Pd3Zn2Al2 [#166], (0001) face, d_slab = 20.4 Å by DFT (r2SCAN) → surface energy 1.24 J/m²